First-principles data

K2NpF8 (potassium neptunium fluoride) [I4/mmm, no. 139] was studied in r²SCAN, where its volume of the unit cell (Z = 2) equals 425.3 Å³.
Within r²SCAN, Cs2Li4UO6 (cesium lithium uranium oxide) [P-3m1, no. 164] is found to have a volume of the unit cell (13 atoms) of 191.9 Å³.